Q: What does PET-OMAD-S (machine-learned potential) give for tetragonal ClFRb₂ (P4/mmm) (remark: doubtful: the cell and its end members may not have kept one structure)?
A: The energy of mixing from RbCl and RbF in the Fm-3m structure is 94.05 meV/atom.